{"compound": "triclinic CaV2O4", "space_group": "P-1, triclinic", "method": "r²SCAN+U", "unit-cell volume (Z = 2) [Å³]": 169.4}
{"compound": "monoclinic ordered ZnSn0.5Ge0.5N2", "space_group": "Pc, monoclinic", "method": "PET-OMat-S (machine-learned potential)", "unit-cell volume (16 atoms) [Å³]": 205.4}
{"compound": "orthorhombic ErAsTe", "space_group": "Pnma, orthorhombic", "method": "rev-vdW-DF2", "unit-cell volume [Å³]": 293.2, "number of formula units Z": 4}
{"compound": "BaCa2PBi", "space_group": "P4mm", "method": "r2SCAN meta-GGA", "unit-cell volume [Å³]": 193.9, "number of atoms in the cell": 5}
{"compound": "tetragonal LiAlGe2P4", "space_group": "I-4, tetragonal", "method": "r²SCAN+rVV10", "unit-cell volume (Z = 2) [Å³]": 320.2}
{"compound": "tetragonal Ag2Ru5", "space_group": "I4/mmm, tetragonal", "method": "HSE06 hybrid DFT", "unit-cell volume [Å³]": 202.2, "number of formula units Z": 2, "volume per atom [Å³]": 14.45}
{"compound": "triclinic C6H4F8N2O6", "space_group": "P-1, triclinic", "method": "PET-OMat-S+D3(BJ) (machine-learned potential)", "unit-cell volume [Å³]": 294.8, "number of formula units Z": 1}
{"compound": "Pd3In", "space_group": "Pmm2", "method": "DFT (PBEsol)", "unit-cell volume (Z = 1) [Å³]": 63.01}
{"compound": "rhombohedral GaAlSb2", "space_group": "R3m, rhombohedral", "method": "r2SCAN meta-GGA", "unit-cell volume (hexagonal axes) [Å³]": 349.9, "number of formula units Z": 3}
{"compound": "LiNbO3-type MgSiO3", "method": "rigid-ion Morse (force field)", "unit-cell volume (hexagonal axes) [Å³]": 266.9, "number of formula units Z": 6}
{"compound": "hP16-WB3", "method": "r2SCAN meta-GGA", "unit-cell volume (16 atoms) [Å³]": 146.4}
{"compound": "FeS", "space_group": "P4/nmm", "method": "DFT (PBEsol)", "unit-cell volume (4 atoms) [Å³]": 63.92, "volume per atom [Å³]": 15.98}
{"compound": "InTiO3", "space_group": "P-31m", "method": "r²SCAN+U", "unit-cell volume [Å³]": 156.2, "number of formula units Z": 2}
{"compound": "tetragonal Ti6MoNi", "space_group": "I4/mmm, tetragonal", "method": "PET-OMat-S (machine-learned potential)", "unit-cell volume [Å³]": 254.9, "number of formula units Z": 2}
{"compound": "BaPt2As", "space_group": "I-42d", "method": "r2SCAN meta-GGA", "unit-cell volume (Z = 4) [Å³]": 442.3}
{"compound": "orthorhombic VWN2", "space_group": "Imm2, orthorhombic", "method": "PET-OMAD-S (machine-learned potential)", "unit-cell volume [Å³]": 74.12, "number of atoms in the cell": 8}